Calculated properties

HfIrSi in Pnma by DFT-HSE06 → unit-cell volume (12 atoms) 187.7 Å³
SnCuP in P-62m by DFT-r2SCAN → unit-cell volume (9 atoms) 161.4 Å³
Nb₃B₄ in Immm by PET-OMAD-S (machine-learned potential) → unit-cell volume 144.2 Å³, number of formula units Z 2
CsLaSn₂O₆ in P4/mmm by SevenNet-0 (machine-learned potential) → unit-cell volume 143.5 Å³, number of formula units Z 1
PtAg₂Ga₈ in C2/m by DFT-r2SCAN → unit-cell volume 393.4 Å³, number of atoms in the cell 22
Pt3B2 in R-3c by DFT-PBE → unit-cell volume (hexagonal axes) 374.7 Å³, number of atoms in the cell 30
arsenic(III) oxide in P2₁/c by PET-OMAD-S+D3(BJ) (machine-learned potential) (remark: doubtful) → unit-cell volume 597.5 Å³, number of formula units Z 8, volume per atom 14.94 Å³
TlGaTeSe in P4/mbm by DFT-PBEsol → unit-cell volume (Z = 4) 439.5 Å³, volume per atom 27.47 Å³
CsPd₄AlGe₂ in P4/mmm by DFT-r2SCAN → unit-cell volume (Z = 1) 174.9 Å³
CdHgTe2 in R3m by revPBE+D3 → unit-cell volume (hexagonal axes) 426.5 Å³, number of formula units Z 3, volume per atom 35.54 Å³
In₂SeBr₄ in I4/mmm by DFT (LDA) → unit-cell volume (Z = 2) 428.5 Å³, volume per atom 30.61 Å³
RbYS₂ in R3̄m by PET-MAD-S 1.6 (machine-learned potential) → unit-cell volume (hexagonal axes) 329.3 Å³, number of atoms in the cell 12
Ba₂IrO₄ in I4/mmm by SG4 → unit-cell volume 210.0 Å³, number of atoms in the cell 14, volume per atom 15.00 Å³
CdMg₄S₂Se₃ in Imm2 by DFT-HSE06 → unit-cell volume 507.4 Å³, number of formula units Z 2
ordered CdS₀.₈Se₀.₂ in Cm by SevenNet-0 (machine-learned potential) → unit-cell volume (20 atoms) 539.0 Å³, volume per atom 26.95 Å³
HgTl₃Bi in Cmmm by r2SCAN+rVV10 → unit-cell volume (Z = 4) 581.2 Å³
Ba2CuSe3 in P-6 by SevenNet-0 (machine-learned potential) → unit-cell volume 239.0 Å³, number of atoms in the cell 6
Pb₅CdTe₆ in C2/m by GFN1-xTB (tight binding) → unit-cell volume (24 atoms) 721.3 Å³, volume per atom 30.06 Å³
KLiZnTe₂ in I4̄m2 by PET-OMAD-S (machine-learned potential) → unit-cell volume 275.4 Å³, number of formula units Z 2
NpMn₂Si₂ in P4/mmm by DFT (LDA) → unit-cell volume (Z = 2) 144.0 Å³
Ga₂Al₂As₃P in Fmm2 by PET-MAD-S 1.6 (machine-learned potential) → unit-cell volume 711.6 Å³, number of formula units Z 4
Cd₂SnPbPSb₃ in P1 by HISS → unit-cell volume 259.1 Å³, number of formula units Z 1
W₂O₂IBr₃ in P1 by DFT (LDA) → unit-cell volume (8 atoms) 166.0 Å³
In₃Ga₂Te₅ in C2/m by DFT-PBEsol → unit-cell volume 546.6 Å³, number of formula units Z 2